Calculated properties

| Crystal | Symmetry | Case | Theory | Remark | Result |
|---|---|---|---|---|---|
| Zn3In2Te6 | C2, #5 | - | r2SCAN | - | mass density 5.57 g/cm^3; E_compound − E_competing phases 9 meV/atom; atomisation energy per atom 2.59 eV per atom |
| 3C-GaP | - | zinc–vacancy defect pair (Zn_Ga–V_P) | r2SCAN | - | (+2/0) defect level above the top of the valence band 0.17 eV; acceptor ionization energy (0/−1) 1.20 eV; (−1/−2) defect level above the top of the valence band 1.41 eV |
| Eu3PbO | Pm-3m, #221 | - | r2SCAN | - | magnetic moment per atom 4.20 μB per atom |
| TiRhCu | C2/c, #15 | +4.5% biaxial strain in the (010) plane, other dimensions held | AM05 | - | DOS near EF (about ±0.2 eV) 0.571 states/eV per atom |
| Cu5Ga | P-62m, #189 | - | r2SCAN | - | average volume of copper atoms by Bader partitioning 11.7 Å3; average volume of gallium atoms by Bader partitioning 12.6 Å3 |
| MnPdPtCu | F-43m, #216 | - | r2SCAN | - | Mn 3d orbital occupancy per atom 5.4; normalized first moment of the occupied Mn 3d projected density of states about EF -3.05 eV; Pd 4d orbital occupancy per atom 9.4; normalized first moment of the occupied Pd 4d projected density of states about EF -3.11 eV; Pt 5d orbital occupancy per atom 9.2; normalized first moment of the occupied Pt 5d projected density of states about EF -3.30 eV |
| Suzuki-type Na6CdCl8 | - | silver substitutional on cadmium | r²SCAN with HSE06 band edges | further charges may be stable | number of singly occupied orbitals in the +1 charge state 2; number of singly occupied orbitals in the 0 charge state 1; number of singly occupied orbitals in the -1 charge state 0.00 |
| ordered Hg0.5Zn0.5S | Pmn2_1, #31 | mercury-site vacancy | HSE06 | further charges may be stable | (+2/0) defect level above the top of the valence band 0.64 eV; (+2/0) defect level below the bottom of the conduction band 0.85 eV; (0/−2) defect level above the top of the valence band 0.73 eV; (0/−2) defect level below the bottom of the conduction band 0.77 eV |
| Pt3Si (10-1) [C2/m] grown on BaTiO3 (110) [P4mm] | - | - | r²SCAN+rVV10 | - | shortest distance across the interface 1.65 Å; interfacial dipole energy 1.54 eV |
| ZnInAlTeSe3 | P1 | - | r²SCAN and r²SCAN+rVV10 | signs depend on the cell's orientation | linear EO (Pockels) coefficient r42 -0.70 pm/V; linear EO (Pockels) coefficient r22 -0.64 pm/V; linear EO (Pockels) coefficient r21 -0.64 pm/V; linear EO (Pockels) coefficient r31 -0.61 pm/V; linear EO (Pockels) coefficient r62 -0.59 pm/V; linear EO (Pockels) coefficient r51 0.59 pm/V |
| LaBiO2Te | I4mm, #107 | - | r2SCAN | - | effective mass of electrons 0.21 m₀ |
| C4H8Cl3NO | Cc, #9 | - | r²SCAN+rVV10 shifted to the HSE06 gap | - | static refractive index n(0) 1.62; ε∞ 2.62; 589 nm refractive index 1.64; optical birefringence (λ → ∞) 0.126; Δn(589 nm) 0.134; Abbe value 49 |
| PtCoO2 (01-12) [R-3m] grown on BaZnO2 (01-12) [P3_121] | - | - | r²SCAN+rVV10 | - | shortest distance across the interface 1.95 Å; interfacial dipole energy 1.44 eV |
| Ca6AgGa | I4/mmm, #139 | - | r2SCAN | - | E_f -0.20 eV per atom |
| Ca4NiCo3Si8O24 | P1, #1 | (001) slab | r2SCAN | - | E_surf 0.95 J/m² |
| C10H9Cl2N3O5 | P-1 | - | r²SCAN+rVV10 | - | C 2p orbital occupancy per atom 2.3; VBM-referenced center of mass of the occupied C 2p partial DOS -6.09 eV; H 1s orbital occupancy per atom 0.5; VBM-referenced center of mass of the occupied H 1s partial DOS -7.44 eV; O 2p orbital occupancy per atom 4.7; VBM-referenced center of mass of the occupied O 2p partial DOS -4.30 eV |
| HgCr2S4 | Fd-3m | - | r2SCAN | - | average QTAIM charge of Hg 0.61 e; average QTAIM charge of Cr 1.42 e; average QTAIM charge of S -0.87 e |
| Cu2TeBr | P4mm | - | r²SCAN+rVV10 | - | colour parameter L* 53; CIE 1976 a* coordinate 12; colour coordinate b* 10; CIELAB chroma C* 15 |
| Ti3CrIn2C2 | P3m1, #156 | - | r2SCAN | - | magnetic moment per atom 0.24 μB per atom |
| Pd5PtAs | P4/mmm, #123 | - | r2SCAN | - | average volume of palladium atoms by Bader partitioning 15.6 Å3; average volume of platinum atoms by Bader partitioning 17.7 Å3; average volume of arsenic atoms by Bader partitioning 13.6 Å3 |
| NbS3 | P2_1/c, #14 | nitrogen substitutional on sulfur, site 4e at 0.13 0.07 0.92 | r²SCAN+rVV10 with HSE06 band edges | - | full width at half maximum of the emission band at 300 K for hole capture at charge -1 0.33 eV |
| ordered Rb3.5Na0.5BeO3 | P-1, #2 | - | r2SCAN | - | closest Be–O contact distance 1.57 Å; closest Na–O contact distance 2.32 Å; closest Rb–O contact distance 2.69 Å |
| In2BiSbS6 | Pmn2_1, #31 | +0.75% biaxial strain in the (100) plane | MACE-MPA-0 (machine-learned potential) | - | mean atomic volume 26.0 Å3/atom |
| Hg7Cu | Cmmm, #65 | - | HSE06 | - | mean atomic volume 22.9 Å3/atom |